Simulation summary

When Ge2 Pd2 Th1 (I4/mmm) is calculated with DFT-r2SCAN, the Pd NQCC (absolute value) is 10.2 MHz, the highest nuclear quadrupole resonance frequency of palladium is 3.06 MHz, the zz component of the Ge electric-field-gradient tensor in its principal axis system is 5.59 ×10²¹ V/m², the germanium electric field gradient (EFG) asymmetry parameter is 0.00, the Ge NQCC (absolute value) is 26.5 MHz and the highest nuclear quadrupole resonance frequency of germanium is 4.42 MHz.
When Li4 Sc1 Se8 Tm3 (R-3m) is calculated with DFT-HSE06 (remark: 4f levels left out), the theoretical band gap is 2.3 eV.
We ran r2SCAN+U on the (11-23) surface of TbFe3(BO3)4 (R32) (ending in O over 2 O, from the bulk band edges) (remark: 4f levels left out) and found that its surface ionization energy is 7.0 eV.
We ran r2SCAN+rVV10 on C8H24N2O4S (P4_2/nmc) and found that its E_form is -0.4 eV atom⁻¹.
When Pm_Cd in As1 Cd1 P1 Sn1 (I2_12_12_1) (under the most favorable growth conditions for the defect) is calculated with r2SCAN+rVV10 with HSE06 band edges, the E_form at the VBM (q = +1) is 1.20 eV and the E_form at the VBM (q = 0) is 1.94 eV.
When a bilayer with ZrSeS on top of HfNCl is calculated with r2SCAN+rVV10 with HSE06 band edges (remark: this method failed a lab check: barrier for holes), the hole barrier from HfNCl into ZrSeS is -1.19 eV.
When C26H18Br2N2Ni (P-1) is calculated with r2SCAN+rVV10, the Ni NQCC (absolute value) is 49.6 MHz, the highest nuclear quadrupole resonance frequency of nickel is 26.4 MHz, the zz component of the Br electric-field-gradient tensor in its principal axis system is 45.6 ×10²¹ V/m², the bromine electric field gradient (EFG) asymmetry parameter is 0.16, the Br NQCC (absolute value) is 340 MHz and the highest nuclear quadrupole resonance frequency of bromine is 171 MHz.
When Cd1 K2 Np1 S4 (P2/m) is calculated with DFT-HSE06, the theoretical band gap is 2.3 eV.